crystal	space group	functional	intrinsic σ/τ at 900 K [×10¹⁸ per Ω m s]
InCuS₂	Pna2₁	HSE06 with spin–orbit coupling	0.0036